Computed values

formula; symmetry; system; theory; volume per atom [Å3/atom]
LiZrPtIn; F-43m; +2% biaxial strain in the (001) plane; PBEsol; 17.2